First-principles data

Task: estimate the r2SCAN+rVV10 result for Ba6AsSe2I3 in C2/m.
Answer: density of states at the Fermi energy including spin-orbit interaction 0.39 per eV per atom

Task: estimate the r2SCAN+rVV10 result for Sr3BiS4 in I4/mmm, No. 139.
Answer: density of states at the Fermi energy including spin-orbit interaction 0.10 per eV per atom

Task: estimate the r2SCAN result for HfNi2B2 in I4/mmm, No. 139.
Answer: density of states at the Fermi energy including spin-orbit interaction 0.49 per eV per atom and cohesive energy with SOC 6.18 eV per atom

Task: estimate the r2SCAN+rVV10 result for K3PaU2Te6 in C2/m, No. 12.
Answer: density of states at the Fermi energy including spin-orbit interaction 0.35 per eV per atom

Task: estimate the r2SCAN+rVV10 result for Ba2YGeTe5 in Cmc21.
Answer: density of states at the Fermi energy including spin-orbit interaction 0.07 per eV per atom

Task: estimate the r2SCAN+rVV10 result for PtTe2 in Cmcm, No. 63.
Answer: density of states at the Fermi energy including spin-orbit interaction 0.34 per eV per atom

Task: estimate the r2SCAN result for Ag2Au3Sn in Cmmm, No. 65.
Answer: density of states at the Fermi energy including spin-orbit interaction 0.28 per eV per atom

Task: estimate the r2SCAN result for HfTa3Mn8 in P3m1, No. 156.
Answer: density of states at the Fermi energy including spin-orbit interaction 0.68 per eV per atom and cohesive energy with SOC 4.62 eV per atom

Q: What does r2SCAN give for Y5Te in Cm, No. 8?
A: The density of states at the Fermi energy including spin-orbit interaction is 0.67 per eV per atom.

Task: estimate the r2SCAN result for LaPd2Au in Pmma, No. 51.
Answer: density of states at the Fermi energy including spin-orbit interaction 0.27 per eV per atom

Task: estimate the r2SCAN result for TaNb3Ru2 in Cmmm.
Answer: density of states at the Fermi energy including spin-orbit interaction 0.45 per eV per atom and cohesive energy with SOC 6.71 eV per atom

Q: What does r2SCAN give for Hf3Re2Zn in P4/mmm, No. 123?
A: The density of states at the Fermi energy including spin-orbit interaction is 0.58 per eV per atom.

Task: estimate the r2SCAN result for Sc5Rh4Au in P4/mmm, No. 123.
Answer: density of states at the Fermi energy including spin-orbit interaction 0.33 per eV per atom

Q: What does r2SCAN give for Cu5AuAl2 in Pbam, No. 55?
A: The density of states at the Fermi energy including spin-orbit interaction is 0.29 per eV per atom.

Task: estimate the r2SCAN result for Sr3PtIn in C2/m.
Answer: density of states at the Fermi energy including spin-orbit interaction 0.53 per eV per atom

Task: estimate the r2SCAN+rVV10 result for HgIn4As4Se in R3m.
Answer: density of states at the Fermi energy including spin-orbit interaction 0.00 per eV per atom

Task: estimate the r2SCAN result for HfZrTiNi2Pd2As4 in Pm.
Answer: density of states at the Fermi energy including spin-orbit interaction 0.16 per eV per atom

Task: estimate the r2SCAN result for La2Au2In in P4/mbm, No. 127.
Answer: density of states at the Fermi energy including spin-orbit interaction 0.65 per eV per atom

Task: estimate the r2SCAN+rVV10 result for HfPoS in P3m1, No. 156.
Answer: density of states at the Fermi energy including spin-orbit interaction 0.33 per eV per atom

Task: estimate the r2SCAN result for TiNiPdSn in F-43m.
Answer: density of states at the Fermi energy including spin-orbit interaction 0.58 per eV per atom

Q: What does r2SCAN give for PdAu8Al2 in C2/m, No. 12?
A: The density of states at the Fermi energy including spin-orbit interaction is 0.30 per eV per atom.

Q: What does r2SCAN give for Cu3Ag2Au2 in C2/m, No. 12?
A: The density of states at the Fermi energy including spin-orbit interaction is 0.27 per eV per atom.

Q: What does r2SCAN give for Au2MnAl in Fm-3m?
A: The density of states at the Fermi energy including spin-orbit interaction is 0.34 per eV per atom.

Q: What does r2SCAN give for TaNbInC in P-3m1?
A: The density of states at the Fermi energy including spin-orbit interaction is 0.43 per eV per atom.

Q: What does r2SCAN give for Ca2RhHfO6 in P2_1/c, No. 14?
A: The density of states at the Fermi energy including spin-orbit interaction is 0.18 per eV per atom and the cohesive energy with SOC is 6.00 eV per atom.

Q: What does r2SCAN give for Re3N in P-6m2, No. 187?
A: The density of states at the Fermi energy including spin-orbit interaction is 0.43 per eV per atom.

Task: estimate the r2SCAN result for Rh2PtGa3 in P-3m1.
Answer: density of states at the Fermi energy including spin-orbit interaction 0.68 per eV per atom

Task: estimate the r2SCAN result for NdOs4Sb12 in Im-3, No. 204.
Answer: density of states at the Fermi energy including spin-orbit interaction 0.58 per eV per atom

Task: estimate the r2SCAN result for Rh5Sn in C2/m, No. 12.
Answer: density of states at the Fermi energy including spin-orbit interaction 1.25 per eV per atom

Task: estimate the r2SCAN result for ScAu2Ga in P6_3/mmc, No. 194.
Answer: density of states at the Fermi energy including spin-orbit interaction 0.52 per eV per atom

Q: What does r2SCAN give for Pt7InBi2P2 in I4/mmm, No. 139?
A: The density of states at the Fermi energy including spin-orbit interaction is 0.26 per eV per atom.

Task: estimate the r2SCAN result for Hf2CoZn in P4/mmm, No. 123.
Answer: density of states at the Fermi energy including spin-orbit interaction 0.77 per eV per atom and cohesive energy with SOC 4.81 eV per atom